Calculated properties

According to r2SCAN, Sn2NiSr [#166] has a states at the Fermi level of 0.35 per eV per atom.
At the r2SCAN level, Al4Au3PtSr2 [#115] shows an elastic constant (C11) of 137 GPa, an elastic constant (C12) of 41.0 GPa, an elastic constant (C13) of 75.3 GPa, an elastic constant (C33) of 113 GPa, an elastic constant (C44) of 31.3 GPa and an elastic constant (C66) of 19.6 GPa.